DFT results

- α′-InAg$_3$, at p = 5 GPa: PBEsol Poisson's ratio (Hill average) 0.383, longitudinal speed of sound in a polycrystal 4.063 km/s, transverse speed of sound in a polycrystal 1.769 km/s, elastic Debye temperature 231.4 K